Q: What does r2SCAN+rVV10 give for Ba2BiSbTe5 (space group No. 36)?
A: The density of states at the Fermi energy including spin-orbit interaction is 0.17 per eV per atom.

Task: estimate the PET-MAD-S 1.6 (machine-learned potential) result for NaLiGeF6 (space group No. 149).
Answer: cell volume per atom 12 Å3/atom

Q: What does DFT (PBEsol) give for Nb4Ni3PtSi8 (space group I-42m)?
A: The E_form is -0.6 eV/atom.

Q: What does r2SCAN meta-GGA give for Mn5Se8 (space group No. 164)?
A: The computed band gap is 0.0 eV.

Q: What does r2SCAN meta-GGA give for Ca3Cu12NiO16 (space group No. 42)?
A: The cell volume per atom is 11 Å3/atom.

Task: estimate the DFT-LDA result for the (010) surface of Sc3AsTe3 (space group P21/m) (7.9 Å film) (remark: doubtful: it includes the strain energy of another functional's geometry).
Answer: surface energy 0.8 J m-2

Task: estimate the r2SCAN meta-GGA result for Ba2Ag3Au (space group No. 69).
Answer: electron occupation of the 5p subshell per barium atom 6.0, occupied Ba 5p band center relative to the Fermi level -14.23 eV, electron occupation of the 4d subshell per silver atom 9.9, occupied Ag 4d band center relative to the Fermi level -4.97 eV, electron occupation of the 5d subshell per gold atom 9.9 and occupied Au 5d band center relative to the Fermi level -4.46 eV

Task: estimate the DFT (PBEsol) result for the (101) facet of Ta2Mo3 (space group No. 123) (12.5 Å slab).
Answer: surface energy 3.6 J m-2

Q: What does r2SCAN+U give for CoCr(BO3)2 (space group No. 148) (at a temperature of 600 K)?
A: The phonon thermal conductivity is 20 W/(m·K), the lattice thermal conductivity κ_l in the absence of isotopic disorder is 20 W/(m·K), the lattice thermal conductivity at a grain size of 100 nm is 14 W/(m·K), the lattice contribution to the thermal diffusivity is 4.8 mm²/s, the volumetric specific heat at constant volume is 4.15 MJ/(m³ K) and the heat-capacity-weighted relative anharmonic linewidth (% of phonon frequency) is 1.6.

Q: What does r2SCAN meta-GGA give for a dilute solid solution of silicon in NbP (niobium monophosphide) (space group No. 109) (remark: it replaces P; with a chemical potential of -1.6 eV for the replaced atom)?
A: The enthalpy of solution from the pure element is 0.19 eV.

Q: What does perturbation theory (r2SCAN) give for SrPt2As2 (space group No. 14) (temperature: 600, bands: hse06, carriers: electrons, doping: 19)?
A: The ε_inf specified in the AMSET settings is 15.6.

Task: estimate the r2SCAN+rVV10 result for CsNa5Se3 (space group No. 63).
Answer: E_hull 38 meV per atom, E_coh per atom 2.86 eV/atom and theoretical density 3.26 g/cm³

Q: What does r2SCAN with HSE06 band edges give for an In dopant on a Cd site (In_{Cd}) in wurtz-stannite Cu2CdSiSe4 (under the most favorable growth conditions for the defect)?
A: The energy of defect formation with the Fermi level at the gap centre is 0.52 eV.

Task: estimate the r2SCAN meta-GGA result for MnCN2 (manganese(II) carbodiimide) (space group No. 166) (at a temperature of 300 K).
Answer: upper cut-off frequency enclosing 50% of the integrated spectral thermal conductivity κ(ω) for 100 nm grains 116 cm-1 and upper cut-off frequency enclosing 90% of the integrated spectral thermal conductivity κ(ω) for 100 nm grains 245 cm-1

Task: estimate the r2SCAN meta-GGA result for Zr3NbC4 (space group No. 166).
Answer: K_0 250 GPa

As measured, Mg3Cd (P63/mmc) has a = 6.31 Å (hP8).
Q: What does r2SCAN+rVV10 give for Mg3Cd (space group P63/mmc)?
A: The lattice constant a is 6.274 Å and the length of lattice vector c is 4.964 Å.

Task: estimate the r2SCAN meta-GGA result for Sc4GeTe3 (space group No. 65).
Answer: u_rms(Sc) along a at 298 K 0.097 Å, √⟨u_b²⟩ of Sc at 298 K 0.100 Å, √⟨u_c²⟩ of Sc at 298 K 0.099 Å, u_rms(Ge) along a at 298 K 0.086 Å, √⟨u_b²⟩ of Ge at 298 K 0.090 Å and √⟨u_c²⟩ of Ge at 298 K 0.082 Å

Q: What does r2SCAN+U give for LiSrVF6 (space group P312)?
A: The first-neighbor distance r(V–F) is 1.94 Å, the first-neighbor distance r(Li–F) is 2.03 Å and the first-neighbor distance r(Sr–F) is 2.43 Å.

Task: estimate the r2SCAN+rVV10 result for the (001) surface of CuTe2I (space group P21/c) (ending in I over 2 Te).
Answer: outward relaxation of surface I atoms relative to the slab center 0.07 Å

Task: estimate the r2SCAN meta-GGA result for LaTc3O12 (space group R3c).
Answer: electron occupation of the 5d subshell per lanthanum atom 1.1, occupied La 5d band centre relative to the VBM -2.44 eV, electron occupation of the 4f subshell per lanthanum atom 0.2, occupied La 4f band centre relative to the VBM -1.21 eV, electron occupation of the 4d subshell per technetium atom 4.2 and occupied Tc 4d band centre relative to the VBM -3.90 eV

Task: estimate the r2SCAN + spin-orbit coupling result for HfBr2Cl6 (space group C2/c).
Answer: spin splitting ΔE_VB 0.00 meV, valence-band spin-splitting strength α_v 0.00 eV Å, spin-orbit-induced spin splitting in the conduction band 0.00 meV and conduction-band spin-splitting coefficient α 0.00 eV Å

Task: estimate the r2SCAN meta-GGA result for Ca3ZnIn12 (space group No. 123).
Answer: N_3d(E_F) of Ca in states/(eV·Ca atom) 0.39, N_3d(E_F) of Zn in states/(eV·Zn atom) 0.008, N_5s(E_F) of In in states/(eV·In atom) 0.086 and N_5p(E_F) of In in states/(eV·In atom) 0.30

Task: estimate the r2SCAN meta-GGA result for CeNi5Si2 (space group Immm).
Answer: average atomic basin volume of cerium from Bader analysis 18.6 Å3, average atomic basin volume of nickel from Bader analysis 13.0 Å3 and average atomic basin volume of silicon from Bader analysis 12.2 Å3

Q: What does r2SCAN meta-GGA give for Ba3SnO5 (space group Pnma) (no spin)?
A: The theoretical density is 6.04 g/cm³ and the E_coh per atom is 5.17 eV/atom.